Computed values

Compound & Symmetry & System & Method & Result \\
\hline
NaH2BCO5 & P-1 & - & HSE06 & calculated band gap 7.58 eV \\
tetragonal rubidium palladium telluride (RbPd₂Te₂) & I4/mmm & - & r²SCAN+rVV10 & density 6.94 g/cm³; energy above competing phases 98 meV/atom; cohesive energy 3.51 eV/atom; states at Fermi level 0.62 per eV per atom \\
rhombohedral NaGeCl₃ & R3̄ & gap: G0W0, wavelength: 589, thickness: 500 & r²SCAN+rVV10 with independent particles and G0W0's gap, at long wavelengths & long-wave refractive index by independent particles 1.76; long-wave birefringence by independent particles 0.037 \\
orthorhombic Pd₆SiP & Amm2 & - & r2SCAN & width of the hyperbolic range of photon energy 0.00 eV; chroma C* 6; lightness L* 79; redness a* 0.00; yellowness b* 6; least plasma energy over polarisations 3.62 eV \\